Ru1 Si1 Zr1 in No. 11 | DFT-PBEsol (remark: doubtful: it relaxed to a cell whose proportions differ from the given one's by over 8%) | unit cell volume (Z = 2) 95.18 Å³ | volume per atom 15.86 Å³
H1 Ni2 Sc3 Zr3 in No. 8 | DFT-r2SCAN | unit cell volume 325.6 Å³ | number of formula units Z 2 | volume per atom 18.09 Å³
In4 S1 Se2 Te1 in No. 156 | PET-MAD-S 1.6+D3(BJ) (machine-learned potential) | unit cell volume 238.6 Å³ | number of atoms in the cell 8
Ir3 Ti4 W1 in No. 229 | DFT-r2SCAN | unit cell volume (Z = 2) 239.8 Å³
Ba4SbTe2I in I4/mmm | LAK | unit cell volume (16 atoms) 742.6 Å³ | volume per atom 46.41 Å³
WOF3 in Cmcm | r2SCAN+rVV10 | unit cell volume 246.4 Å³ | number of atoms in the cell 20 | volume per atom 12.32 Å³
tantalum dioxide chloride (TaO2Cl) in No. 11 | r2SCAN+rVV10 | unit cell volume (Z = 2) 143.9 Å³
Nb1 W3 in No. 123 | DFT-HSE06 | unit cell volume 64.76 Å³ | number of formula units Z 1